According to DFT (r2SCAN), La2O2(O2) in Amm2 has an average Bader volume per La atom of 18.7 Å^3 and an average Bader volume per O atom of 13.9 Å^3.
At the DFT (r2SCAN) level, BaGeTeO6 in P-6c2 shows a Fröhlich coupling constant α for electrons of 2.34, a polaronic binding energy of a conduction electron of 131 meV, an effective mass of the electron polaron of 0.80 m_e, a hole Fröhlich coupling constant of 4.46, an Eb (hole polaron) of 263 meV and a polaron effective mass mp* (holes) of 6.3 m_e.
At the DFT (r2SCAN) level, V15Pt in Pm-3m shows a N(EF) of 1.28 per eV per atom.
According to GW (G0W0@r2SCAN), Mg3HgS4 in Pmn21 has a calculated minimum direct band gap of 3.88 eV, a quasiparticle weight at the valence band maximum of 0.77, a quasi-particle pole strength at the conduction band bottom of 0.81, a calculated band gap including spin-orbit coupling of 3.87 eV and a calculated SOC-corrected minimum direct gap of 3.87 eV.
At the DFT (r2SCAN) level, a neutral N vacancy in MgZr4N5 in I4/m shows a change in net magnetic moment per vacancy of 0.00 Bohr magnetons.
At the r2SCAN+U level, Fe2CrTi3(PO4)6 in P1 shows a per-atom electron population of the occupied P(3p) states of 1.0, an occupied P 3p band center relative to the valence band maximum of -7.80 eV, a per-atom electron population of the occupied O(2p) states of 5.0 and an occupied O 2p band center relative to the valence band maximum of -5.57 eV.
At the r2SCAN with HSE06 band edges level, a missing sulfur atom in GeS2 in I-42d shows a trap level Et − Ev (+2/0) of 0.85 eV, a trap depth Ec − Et (+2/0) of 2.85 eV, a trap level Et − Ev (0/-1) of 2.28 eV, a trap depth Ec − Et (0/-1) of 1.42 eV, a trap level Et − Ev (-1/-2) of 2.60 eV and a trap depth Ec − Et (-1/-2) of 1.10 eV.
According to DFT (r2SCAN), BeCd4S5 in I-4 (+2.25% equibiaxial strain in (001)) has an average electron effective mass of 0.19 m_e.
According to DD-r2SCANH with spin-orbit coupling, LuYO3 in Pnma has a calculated electronic band gap of 7.24 eV.
At the DFT (r2SCAN) level, LaHfAs2 in R-3m shows a total DOS at the Fermi energy calculated with SOC of 0.40 per eV per atom.
According to r2SCAN's bands fitted to HSE06's (with spin-orbit coupling), AgScTe2 in P-421m has an input bandgap (HSE06+SOC) of 0.91 eV.
At the HSE06 + spin-orbit coupling level, ordered Ga0.25Al0.75Sb in P-43m shows a σ/τ at zero doping and T = 600 K of 0.00049 ×10¹⁸ per Ω m s and a σ/τ at zero doping and T = 900 K of 0.016 ×10¹⁸ per Ω m s.
At the DFT (r2SCAN) level, BaRhAsO6 in P312 (keeping the BaRhSbO6 lattice) shows a lowest optical-branch frequency at the BZ center (negative for an imaginary mode) of 77.08 cm⁻¹.
At the r2SCAN+rVV10 level, tetragonal Cu2CdSiTe4(001) grown on tetragonal GeO2(100) shows an interfacial work of separation of 0.426 J m⁻², a shortest interfacial contact distance of 2.11 Å and an interface dipole Δ of -0.958 eV.
According to DFT (r2SCAN), Cs3Na(CO3)2 in P-3m1 has a Vzz at the O nucleus of -13.0 ×10²¹ V/m², an O-site field-gradient asymmetry parameter of 0.90, a magnitude of e²qQ/h at the O site of 8.02 MHz and a highest pure quadrupole resonance frequency of oxygen of 2.16 MHz.
At the DFT (r2SCAN) level, LaCrO4(OH) in P21/c (at 300 K) shows a LTC along the c-axis of 1.6 W/m·K.